Task: estimate the r2SCAN+rVV10 shifted to the HSE06 gap result for Sb2Te2O7 (C2/m).
Answer: threshold energy for direct absorption of 1 per micrometer 3.54 eV, calculated optical absorption onset relative to E_g 0.06 eV, threshold energy for direct absorption of 10 per micrometer 4.39 eV, absorption coefficient at 589 nm from direct transitions 0.00 per μm and ideal PCE at 0.5 μm absorber thickness (direct transitions only) 1.1 %

Q: What does r2SCAN meta-GGA give for the Mössbauer hyperfine parameters of 121Sb in AlY₄Sb (F4̄3m)?
A: The chemical isomer shift of antimony with respect to InSb is 1.52 mm/s, the antimony nuclear quadrupole coupling e²Qq is 6.07 mm/s, the principal component of the electric field gradient at the antimony site is -13.8 ×10²¹ V/m² and the asymmetry parameter of the electric field gradient at Sb is 0.00.